1. RuP2(010) on a CaO(100) substrate: r²SCAN+rVV10 interfacial work of separation 0.48 J/m2, closest atomic contact across the interface 3.11 Å, interface dipole Δ 0.90 eV
2. Ca2PbBr6, neutral Ca vacancy in a sheet, 27-atom cell: r2SCAN IP 7.29 eV
3. NdBi2O4I (space group P4/mmm), Zr on Nd's site: HSE06 (remark: further charges may be stable; 4f levels left out) (+1/0) CTL above the VBM 2.04 eV, (+1/0) CTL below the CBM 0.00 eV
4. ZnIn2O4 (space group Pnma), at 600 K: r2SCAN phonon frequency below which 50% of the heat is carried for a grain size of 100 nm 71 cm^-1, phonon frequency below which 90% of the heat is carried for a grain size of 100 nm 199 cm^-1
5. InSbS3 (space group Cm): SCAN+rVV10 atomic volume 23.5 Å³/atom
6. V3MoO6 (space group R3): r²SCAN+U+rVV10, with HSE06's ε∞ ε_s 16.1
7. GaSnIrS2 (space group Cm): r2SCAN (remark: signs depend on the cell's orientation) piezoelectric strain coefficient d11 -1.9 pC/N, piezoelectric strain coefficient d12 -2.8 pC/N, piezoelectric strain coefficient d13 0.9 pC/N, piezoelectric strain coefficient d15 -1.5 pC/N, piezoelectric strain coefficient d24 -6.6 pC/N, piezoelectric strain coefficient d26 1.0 pC/N
8. InBN2 (space group P-4m2): HSE06 calculated E_g^dir 1.989 eV